Calculated properties

PaLiP2 [Pbcn]
functional: DFT-r2SCAN
density: 6.01 g/cm³
energy above competing phases: 122 meV/atom
cohesive energy: 4.66 eV/atom